Calculated properties

r2SCAN+rVV10 run on non-crystalline (HfO2)0.92(SiO2)0.08 (remark: a learned potential made the glass) finished: density = 8.826 g/cm³, Young's modulus = 144.925 GPa, mean coordination of the cations = 6.145, mean bond length = 2.077 Å, formation energy = -3.661 eV/atom
r2SCAN+rVV10 run on CuHf4Si3 (Pmm2) finished: density = 10.59 g/cm³, energy above competing phases = 47 meV/atom, cohesive energy = 6.41 eV/atom, states at Fermi level = 0.47 per eV per atom
r2SCAN+rVV10 run on AlNa4NH4 (P3m1) finished: density = 1.85 g/cm³, energy above competing phases = 31 meV/atom, cohesive energy = 2.79 eV/atom
r²SCAN run on hcp Hf (P63/mmc) finished: density = 13.33 g/cm³, lattice constant a = 3.195 Å, lattice constant c = 5.031 Å; vs measured: density 13.31 g/cm³ (hexagonal, 298 K), a = 3.188, c = 5.044 Å (hcp (A3), 293 K)
r²SCAN run on Al3Rh2Ni (P-3m1) finished: density = 7.450 g/cm³, mean distance to the nearest neighbour = 2.530 Å, lattice constant a = 4.169 Å, lattice constant c = 5.115 Å, mean distance from the Rh site to its 8 nearest neighbours = 2.558 Å
r²SCAN run on PrTiGe (P4/nmm) finished: density = 6.25 g/cm³, energy above competing phases = 5 meV/atom, states at Fermi level = 0.50 per eV per atom
r2SCAN+rVV10 run on non-crystalline Ge5Si14As30Se51 (remark: a learned potential made the glass) finished: density = 3.966 g/cm³, Young's modulus = 16.128 GPa, mean coordination = 2.687, mean bond length = 2.382 Å, formation energy = -0.170 eV/atom
r²SCAN run on sylvanite (AuAgTe4) finished: density = 7.66 g/cm³, energy above competing phases = -19 meV/atom, cohesive energy = 2.65 eV/atom, states at Fermi level = 0.02 per eV per atom; vs measured: density 8.16 g/cm³ (sylvanite)
r2SCAN+rVV10 run on chalcopyrite SnMgSb2 finished: density = 4.68 g/cm³, energy above competing phases = 22 meV/atom, cohesive energy = 2.91 eV/atom
r2SCAN+U run on CaCu3GeTc3O12 (R-3) finished: density = 6.38 g/cm³
r2SCAN+rVV10 run on non-crystalline (Al2O3)0.75(Y2O3)0.25 (remark: a learned potential made the glass) finished: density = 3.82 g/cm³
r²SCAN run on AgTcSc2 (Fm-3m) finished: density = 6.83 g/cm³, energy above competing phases = 71 meV/atom, cohesive energy = 4.53 eV/atom, states at Fermi level = 0.46 per eV per atom